Simulation summary

crystal  symmetry  functional  remark  result
W  Fm-3m, no. 225  MACE-MPA-0 (machine-learned potential)  -  volume of the unit cell 67.39 Å³; number of atoms in the cell 4; volume per atom 16.85 Å³
Ba2Ir2CoRhB4  C222  MACE-MPA-0 (machine-learned potential)  -  unit-cell volume 355.6 Å³; number of formula units Z 2
Sc2InAlN4  P4mm  r2SCAN+D3(BJ)  -  unit-cell volume 87.48 Å³; number of formula units Z 1; volume per atom 10.94 Å³
Hf4NiAs  P4/mcc  HSE06 hybrid DFT  -  unit cell volume 223.6 Å³; number of formula units Z 2; volume per atom 18.63 Å³
Al2GaMoSc2  C2/m, no. 12  r2SCAN meta-GGA  -  unit cell volume (12 atoms) 213.7 Å³; volume per atom 17.81 Å³
Cd2Zn3SeTe4  R3m  GGA-PBEsol  -  unit-cell volume (hexagonal axes, 30 atoms) 876.4 Å³
BCNb4S2  P-3m1, no. 164  GGA-PBE  -  volume of the conventional unit cell 112.0 Å³; number of formula units Z 1; volume per atom 14.00 Å³
HfIn6MgO12  C2, no. 5  GGA-PBE  -  cell volume V (Z = 2) 615.5 Å³; volume per atom 15.39 Å³
BaMg2FeH8  P-3m1  DFT-LDA  -  unit-cell volume (12 atoms) 116.7 Å³
FH  Cmc21, no. 36  rev-vdW-DF2  doubtful  cell volume V (Z = 4) 71.43 Å³; volume per atom 8.929 Å³
fluorite-type H2Nb  Fm-3m, no. 225  r2SCAN meta-GGA  -  volume of the conventional unit cell 93.96 Å³; number of formula units Z 4
Br2Cd2Cl4CsK  I4/mmm, no. 139  GAM  -  cell volume V 647.1 Å³; number of formula units Z 2; volume per atom 32.35 Å³
rock-salt PY  -  r2SCAN meta-GGA  -  cell volume V (8 atoms) 183.4 Å³
CoLu2PtSb2  R3m, no. 160  MACE-MPA-0 (machine-learned potential)  -  unit cell volume (hexagonal axes, 18 atoms) 389.1 Å³
LaTaO4  P21  r2SCAN meta-GGA  -  cell volume (Z = 4) 329.0 Å³
NiAs-type NiS  -  r2SCAN meta-GGA  -  volume of the conventional unit cell (Z = 2) 56.16 Å³
BCo  Cmcm, no. 63  TPSS  -  unit cell volume 61.19 Å³; number of atoms in the cell 8; volume per atom 7.648 Å³
RbK2OCl  P4/mbm  r2SCAN meta-GGA  -  unit cell volume (Z = 2) 279.0 Å³
HfO32SiW7Y7  P1, no. 1  r2SCAN+U  -  cell volume 594.7 Å³; number of formula units Z 1
BeGa2O4  Pm, no. 6  r2SCAN meta-GGA  -  unit cell volume (Z = 2) 156.9 Å³
SiTi5  Cmmm, no. 65  PET-OMAD-S (machine-learned potential)  -  cell volume V 187.1 Å³; number of atoms in the cell 12
TaWIrRh5  Amm2  r2SCAN meta-GGA  -  unit cell volume (16 atoms) 228.6 Å³; volume per atom 14.29 Å³
AgAl4Cu2  I4mm, no. 107  EAM (force field)  -  unit cell volume 216.4 Å³; number of formula units Z 2; volume per atom 15.46 Å³
H3LiMg  R3c, no. 161  r2SCAN meta-GGA  -  cell volume (hexagonal axes) 279.9 Å³; number of atoms in the cell 30
O8Ra2Si2Ti  P4bm, no. 100  r2SCAN meta-GGA  -  unit cell volume (Z = 2) 398.1 Å³
Hf8Ti  P6/mmm, no. 191  PET-OMAD-S (machine-learned potential)  -  volume of the conventional unit cell 188.8 Å³; number of formula units Z 1; volume per atom 20.98 Å³
CoNi3Si8  C2/m  GFN1-xTB (tight binding)  -  unit-cell volume (Z = 2) 348.9 Å³; volume per atom 14.54 Å³
half-Heusler ZrNiGe  F-43m  r2SCAN+rVV10  -  cell volume V 199.2 Å³; number of atoms in the cell 12; volume per atom 16.60 Å³
Nb3ZrCN3  Pm  GGA-PBEsol  -  cell volume V (8 atoms) 86.98 Å³
Au3Li5O12Ti4  C2/m, no. 12  HSE06 hybrid DFT  -  volume of the unit cell 503.5 Å³; number of atoms in the cell 48
As7F48N8S16Ta  C2/m, no. 12  rev-vdW-DF2  -  volume of the unit cell (Z = 2) 2568 Å³
Al2AuPtTi2  P-6m2, no. 187  r2SCAN meta-GGA  -  unit cell volume (Z = 1) 95.28 Å³